Calculated properties

1. Y3(SeO3)4F (space group P63): DFT-r2SCAN vibrational entropy (50 K) 42 J/(mol K), vibrational entropy (100 K) 130 J/(mol K), vibrational entropy (200 K) 304 J/(mol K), vibrational entropy (298 K) 444 J/(mol K), vibrational entropy (600 K) 744 J/(mol K), vibrational entropy (1000 K) 986 J/(mol K)
2. TmAsS (space group Pnma): DFT-r2SCAN isochoric heat capacity (50 K) 21.0 J/(mol K), isochoric heat capacity (100 K) 46.2 J/(mol K), isochoric heat capacity (200 K) 64.8 J/(mol K), isochoric heat capacity (298 K) 69.9 J/(mol K), isochoric heat capacity (600 K) 73.5 J/(mol K), isochoric heat capacity (1000 K) 74.4 J/(mol K)